Computed values

Calculations on CsCu2I2Cl [P2_1/m, no. 11] with r²SCAN+rVV10 yield a quadrupole coupling size (Cu) of 12.2 MHz, a highest NQR line (Cu) of 6.70 MHz, a field gradient Vzz (Cl) of -7.01 ×10²¹ V/m², a field gradient's asymmetry (Cl) of 0.26, a quadrupole coupling size (Cl) of 13.8 MHz and a highest NQR line (Cl) of 7.00 MHz.
Calculations on Sr2Pd6Bi [C2/m, no. 12] with DFT-r2SCAN yield a quadrupole coupling size (Bi) of 182 MHz and a highest NQR line (Bi) of 29.0 MHz.
With DFT-r2SCAN, we obtain for Zr2Pd2CuAgIn2 [P-4m2, no. 115] a quadrupole coupling size (Cu) of 0.608 MHz, a highest NQR line (Cu) of 0.304 MHz, a field gradient Vzz (Ag) of 0.42 ×10²¹ V/m², a field gradient's asymmetry (Ag) of 0.00, a field gradient Vzz (In) of -1.01 ×10²¹ V/m² and a field gradient's asymmetry (In) of 0.90.
With DFT-r2SCAN, we obtain for SrNbO3 [Cmcm, no. 63] a quadrupole coupling size (Nb) of 41.2 MHz and a highest NQR line (Nb) of 6.46 MHz.
With r²SCAN+rVV10, we obtain for nickel disulphide (NiS2) [R-3m, no. 166] a quadrupole coupling size (S) of 1.78 MHz and a highest NQR line (S) of 0.891 MHz.
Calculations on Ba7Nb(BO3)6 [R-3, no. 148] with DFT-r2SCAN yield a quadrupole coupling size (B) of 2.53 MHz and a highest NQR line (B) of 1.29 MHz.
Calculations on CaTiTaIr2 [I-4m2] with DFT-r2SCAN yield a quadrupole coupling size (Ti) of 27.5 MHz, a highest NQR line (Ti) of 5.89 MHz, a field gradient Vzz (Ta) of 21.0 ×10²¹ V/m², a field gradient's asymmetry (Ta) of 0.00, a quadrupole coupling size (Ta) of 1611 MHz and a highest NQR line (Ta) of 345 MHz.
Calculations on K2NiF4-type dicalcium germanate with DFT-r2SCAN yield a quadrupole coupling size (Ge) of 24.5 MHz and a highest NQR line (Ge) of 4.08 MHz.
With DFT-r2SCAN, we obtain for Ba2ScGaO5 [Imma, no. 74] a quadrupole coupling size (Sc) of 26.3 MHz, a highest NQR line (Sc) of 5.61 MHz, a field gradient Vzz (Ga) of -8.80 ×10²¹ V/m², a field gradient's asymmetry (Ga) of 0.03, a quadrupole coupling size (Ga) of 36.4 MHz and a highest NQR line (Ga) of 18.2 MHz.
With DFT-r2SCAN, we obtain for La2InAlO6 [P2_1/c, no. 14] a quadrupole coupling size (In) of 21.9 MHz, a highest NQR line (In) of 3.49 MHz, a field gradient Vzz (Al) of -0.26 ×10²¹ V/m², a field gradient's asymmetry (Al) of 0.26, a quadrupole coupling size (Al) of 0.925 MHz and a highest NQR line (Al) of 0.274 MHz.
With DFT-r2SCAN, we obtain for La2Ir2Ge [C2/c, no. 15] a quadrupole coupling size (Ge) of 12.8 MHz and a highest NQR line (Ge) of 2.13 MHz.
Calculations on Mg2PdBi [Pmma] with DFT-r2SCAN yield a quadrupole coupling size (Bi) of 359 MHz and a highest NQR line (Bi) of 55.0 MHz.
Calculations on aluminium antimonate (AlSbO4) [Cmmm, no. 65] with DFT-r2SCAN yield a quadrupole coupling size (Sb) of 138 MHz and a highest NQR line (Sb) of 38.1 MHz.
With r²SCAN+U, we obtain for CuCoO2 delafossite a quadrupole coupling size (Co) of 3.09 MHz, a highest NQR line (Co) of 0.661 MHz, a field gradient Vzz (O) of 1.76 ×10²¹ V/m², a field gradient's asymmetry (O) of 0.00, a quadrupole coupling size (O) of 1.09 MHz and a highest NQR line (O) of 0.327 MHz.
With r²SCAN+rVV10, we obtain for Co2AsTe2 [P6_3/mmc, no. 194] a quadrupole coupling size (As) of 75.1 MHz, a highest NQR line (As) of 37.5 MHz, a field gradient Vzz (Te) of -9.81 ×10²¹ V/m² and a field gradient's asymmetry (Te) of 0.00.
Calculations on Zn2Ti3O8 [P4332] with DFT-r2SCAN yield a quadrupole coupling size (Ti) of 24.9 MHz and a highest NQR line (Ti) of 5.32 MHz.